r2SCAN+rVV10 gives monoclinic CrNiTe4 in No. 10 a Cr spin moment magnitude (with SOC) of 2.99 Bohr magnetons.
r²SCAN predicts that Mn4Tl3As4 in I4/mmm has a magnetic polarization (J = μ_0M) from r2SCAN of 0.00 T.
r²SCAN gives monoclinic ytterbium niobate an Yb spin moment magnitude (with SOC) of 0.87 Bohr magnetons and a total spin mag. moment incl. SO coupling of 0.92 μB per formula unit.
PBEsol+DMFT at 600 K with U = 9.3 eV and a fixed double counting gives Cu3MgAl2O6 in C2/m (u: 9.3, double counting: fixed, bands: pbesol, kelvin: 600) a spectral weight on magnetic ions normalised to the total at the poorer edge of the DMFT energy gap, assigned 0 if there is no gap or a broad band sets it of 0.00 %.